B3AsP2 (space group Cmc21, orthorhombic) by r2SCAN meta-GGA -> unit cell volume (24 atoms) 295.2 Å³
HfTiPd (space group Pnma, orthorhombic) by DFT (PBEsol) -> unit cell volume (Z = 4) 214.4 Å³
VCr7 (space group I4/mmm, tetragonal) by r2SCAN meta-GGA -> unit cell volume 184.3 Å³, number of formula units Z 2, volume per atom 11.52 Å³
Mg3Rh3Bi (space group R-3m, rhombohedral) by r2SCAN meta-GGA -> unit cell volume (hexagonal axes) 371.5 Å³, number of formula units Z 3
Ge3P4 (space group P-43m) by DFT (PBEsol) -> unit cell volume (Z = 1) 137.9 Å³
K4V5O14 (space group C2, monoclinic) by r²SCAN+rVV10 -> unit cell volume (46 atoms) 744.7 Å³
BiSbTe3 (space group P2/m, monoclinic) by r²SCAN+D4 -> unit cell volume (Z = 2) 342.3 Å³
Mo2CuAl5 (space group P4/mmm, tetragonal) by PET-OMAD-S (machine-learned potential) -> unit cell volume (Z = 1) 115.1 Å³